Calculated properties

## Co24Pt5 (I-43m)
PBEsol results
unit cell volume (Z = 2): 656.6 Å³

## GaAl3P3Sb (P3m1)
PBEsol results
unit cell volume (8 atoms): 178.7 Å³

## La₂Ti₃Si₂O₁₃ (P1)
r2SCAN results
unit cell volume: 239.0 Å³
number of atoms in the cell: 20

## WReS2Te2 (P-6m2)
PBE+D3(BJ) results
unit cell volume (Z = 1): 124.9 Å³

## ScIr₃ (I4/mmm)
r2SCAN results
unit cell volume: 241.1 Å³
number of atoms in the cell: 16

## A-site-ordered perovskite CaCu₃Mn₄O₁₂
PBE results
unit cell volume (40 atoms): 379.6 Å³

## TaSiC₂ (P6₃mc)
PBE results
unit cell volume: 99.51 Å³
number of atoms in the cell: 8
volume per atom: 12.44 Å³

## C₁₀H₁₄DyN₃O₁₀ (P1̄)
r2SCAN+rVV10 results
unit cell volume: 756.2 Å³
number of formula units Z: 2
volume per atom: 9.950 Å³

## nepheline (NaAlSiO₄)
r2SCAN results
unit cell volume (56 atoms): 703.9 Å³
volume per atom: 12.57 Å³

## CdMgZn2Te4 (I-4)
r2SCAN results
unit cell volume: 502.7 Å³
number of atoms in the cell: 16

## Ta2WC3 (C2/m)
PET-MAD-S 1.6 (machine-learned potential) results
unit cell volume (24 atoms): 260.2 Å³
volume per atom: 10.84 Å³

## LaFe₄C₄ (P4₂/nmc)
PBE results
unit cell volume (Z = 2): 171.5 Å³